Compound  Symmetry  Case  Method  Remark  no. of unpaired electrons for defect charge +2  no. of unpaired electrons for defect charge +1  no. of unpaired electrons for defect charge 0  no. of unpaired electrons for defect charge -1  no. of unpaired electrons for defect charge -2
H-type La2Si2O7  P-1  O vacancy, site 2i at 0.06 0.98 0.15  r2SCAN with HSE06 band edges  further charges may be stable  0.00  1  0.00  1  0.00